Simulation summary

We ran DFT-PBEsol on ErTlSe2 (space group R-3m, No. 166) (remark: other calculations of this phase find no net moment) and found that its magnetic moment is 2.81 μB/formula unit.

We ran DFT-PBEsol on CuS (space group R-3m) and found that its net moment is 0.00 μB/formula unit.

We ran DFT-HSE06 on NbMoHf2O8 (space group C222, No. 21) (remark: another spin order may be lower) and found that its net moment is 3.00 μB/formula unit.

When SmCu2Si2 (space group I4/mmm) is calculated with DFT-PBEsol (remark: 4f moments left out), the total magnetic moment per formula unit is 0.00 μ_B.

We ran DFT-r2SCAN on Al2N (space group Pmn21) and found that its total magnetic moment per formula unit is 0.00 μ_B.

We ran DFT-r2SCAN on Ti2Mo2C3 (space group R-3m) and found that its magnetic moment is 0.00 μB per formula unit.

We ran DFT-r2SCAN on Li5Ni2O2F5 (space group I4/mmm, No. 139) and found that its total spin moment is 0.00 μB/formula unit.

We ran HSEsol on PbCu16Be7Ge7SiTe32 (space group P1, No. 1) and found that its total spin moment is 0.00 μB/formula unit.

We ran WC on L12 Fe3Ge and found that its net moment is 6.23 μB/formula unit.

When CaAuGa (space group Pnma, No. 62) is calculated with DFT-r2SCAN, the total magnetic moment per formula unit is 0.00 μ_B.

When FeTeCl7 (space group P1) is calculated with DFT (LDA) (remark: other calculations of this phase find no net moment), the net magnetic moment is 5.00 μB per formula unit.

When Y4ZrN5 (space group C2/m) is calculated with DFT-r2SCAN, the total magnetic moment per formula unit is 0.00 μ_B.